Sc4GaO (Cmcm)
functional: r2SCAN
resistivity at 300 K of a square wire 8 nm wide in r2SCAN, with any correction for spin-orbit coupling: 103.6 μΩ cm
Drude lifetime of the electrons at 300 K in r2SCAN, with any correction for spin-orbit coupling: 8.9 fs
phonon-limited resistivity at 77 K by Ziman's formula in r2SCAN, with any correction for spin-orbit coupling: 16.55 μΩ cm
plasma energy in r2SCAN, with any correction for spin-orbit coupling: 2.36 eV
rise of the phonon-limited resistivity with temperature at 300 K in r2SCAN, with any correction for spin-orbit coupling: 0.368 % per K
ratio of the highest to the lowest resistivity by direction in r2SCAN, with any correction for spin-orbit coupling: 1.85

ZrGeAs (P4/nmm), spin-orbit: if heavy
functional: r2SCAN
resistivity at 300 K of a square wire 8 nm wide in r2SCAN, with any correction for spin-orbit coupling: 31.8 μΩ cm

Zr2TiN (Immm)
functional: r2SCAN
resistivity at 300 K of a square wire 8 nm wide in r2SCAN, with any correction for spin-orbit coupling: 29.4 μΩ cm
Drude lifetime of the electrons at 300 K in r2SCAN, with any correction for spin-orbit coupling: 11.2 fs
phonon-limited resistivity at 77 K by Ziman's formula in r2SCAN, with any correction for spin-orbit coupling: 4.41 μΩ cm
plasma energy in r2SCAN, with any correction for spin-orbit coupling: 3.52 eV
rise of the phonon-limited resistivity with temperature at 300 K: 0.387 % per K
ratio of the highest to the lowest resistivity by direction in r2SCAN, with any correction for spin-orbit coupling: 2.52

Sm-type lithium
functional: r2SCAN
resistivity at 300 K of a square wire 8 nm wide in r2SCAN, with any correction for spin-orbit coupling: 20.9 μΩ cm
Drude lifetime of the electrons at 300 K in r2SCAN, with any correction for spin-orbit coupling: 11.7 fs
phonon-limited resistivity at 77 K by Ziman's formula in r2SCAN, with any correction for spin-orbit coupling: 1.12 μΩ cm
plasma energy in r2SCAN, with any correction for spin-orbit coupling: 6.76 eV
rise of the phonon-limited resistivity with temperature at 300 K in r2SCAN, with any correction for spin-orbit coupling: 0.379 % per K
ratio of the highest to the lowest resistivity by direction: 1.07